{"formula": "orthorhombic Fe4PtNi", "sg": "Pmmm", "xc": "PET-OMat-S (machine-learned potential)", "remark": "doubtful: it relaxed to a cell whose proportions differ from the given one's by over 8%", "unit cell volume (6 atoms) [Å³]": 74.79, "volume per atom [Å³]": 12.47}
{"formula": "hexagonal Au3Ag", "sg": "P-6m2", "xc": "EAM (force field)", "unit cell volume [Å³]": 67.86, "number of formula units Z": 1}